According to r2SCAN, SrMg9Ga2 (I41/amd) has a product of resistivity and electron mean free path along the least favourable axis of 23.9 ×10⁻¹⁶ Ω m².
At the r2SCAN level, monoclinic TiZr2Se4 (#12) shows a product of resistivity and electron mean free path along the least favourable axis of 57.0 ×10⁻¹⁶ Ω m².
At the r2SCAN level, orthorhombic Ni3Ba2Ge2 (#51) shows a product of resistivity and electron mean free path along the least favourable axis of 78.8 ×10⁻¹⁶ Ω m².
At the r2SCAN level, monoclinic Al11AuMg17 (#8) shows a product of resistivity and electron mean free path along the least favourable axis of 21.1 ×10⁻¹⁶ Ω m².
According to r2SCAN, tetragonal Ir3NiSi2 (#115) has a product of resistivity and electron mean free path along the least favourable axis of 9.28 ×10⁻¹⁶ Ω m².
According to r2SCAN, orthorhombic Ni10HfSc (#47) has a product of resistivity and electron mean free path along the least favourable axis of 13.2 ×10⁻¹⁶ Ω m² and a degree of transport spin polarisation of 10 %.
At the r²SCAN+U level, orthorhombic IrPuKO6 (#74) shows a product of resistivity and electron mean free path along the least favourable axis of 131 ×10⁻¹⁶ Ω m² and a degree of transport spin polarisation of -21 %.
At the r2SCAN level, tetragonal ordered Mg0.75Zn0.25Au (#123) shows a product of resistivity and electron mean free path along the least favourable axis of 11.9 ×10⁻¹⁶ Ω m².
According to r2SCAN, orthorhombic GaRh5Nb2 (#55) has a product of resistivity and electron mean free path along the least favourable axis of 72.7 ×10⁻¹⁶ Ω m².
According to r2SCAN, tetragonal ordered BaMg0.5Zn3.5 (#115) has a product of resistivity and electron mean free path along the least favourable axis of 19.2 ×10⁻¹⁶ Ω m².
At the r2SCAN level, hexagonal SnAl5Sr4Ba (#187) shows a product of resistivity and electron mean free path along the least favourable axis of 36.6 ×10⁻¹⁶ Ω m².
According to r2SCAN, orthorhombic Fe2Ti4Si5 (#72) has a product of resistivity and electron mean free path along the least favourable axis of 67.0 ×10⁻¹⁶ Ω m².
At the r2SCAN level, triclinic PdNi7Si8 (#2) shows a product of resistivity and electron mean free path along the least favourable axis of 17.0 ×10⁻¹⁶ Ω m².
At the r²SCAN+rVV10 level, orthorhombic IrSr2C (#71) shows a product of resistivity and electron mean free path along the least favourable axis of 66.6 ×10⁻¹⁶ Ω m².
At the r2SCAN level, orthorhombic ordered Cu2Te2.5Se0.5 (#59) shows a product of resistivity and electron mean free path along the least favourable axis of 31.4 ×10⁻¹⁶ Ω m².
At the r2SCAN level, Ni7Pd2As2 (P-1) shows a product of resistivity and electron mean free path along the least favourable axis of 27.0 ×10⁻¹⁶ Ω m².
At the r2SCAN level, orthorhombic FeMoAs2 (#26) shows a product of resistivity and electron mean free path along the least favourable axis of 53.7 ×10⁻¹⁶ Ω m² and a degree of transport spin polarisation of 11 %.
According to r2SCAN, Ba2Au12Ga7 (P-3) has a product of resistivity and electron mean free path along the least favourable axis of 24.0 ×10⁻¹⁶ Ω m².
At the r2SCAN level, orthorhombic Fe13Si3 (#38) shows a product of resistivity and electron mean free path along the least favourable axis of 18.4 ×10⁻¹⁶ Ω m² and a degree of transport spin polarisation of 78 %.
According to r2SCAN, monoclinic Pt6IrFe3 (#11) has a product of resistivity and electron mean free path along the least favourable axis of 27.9 ×10⁻¹⁶ Ω m² and a degree of transport spin polarisation of 55 %.
According to r2SCAN, tetragonal Au2Cu5Rh (#139) has a product of resistivity and electron mean free path along the least favourable axis of 20.4 ×10⁻¹⁶ Ω m².
According to r2SCAN, tetragonal Al4Y3La (#123) has a product of resistivity and electron mean free path along the least favourable axis of 25.8 ×10⁻¹⁶ Ω m².
At the r2SCAN level, tetragonal Pt4PdBa2As3 (#115) shows a product of resistivity and electron mean free path along the least favourable axis of 30.9 ×10⁻¹⁶ Ω m².
At the r2SCAN level, Sc2AsSe (R-3m) shows a product of resistivity and electron mean free path along the least favourable axis of 18.1 ×10⁻¹⁶ Ω m².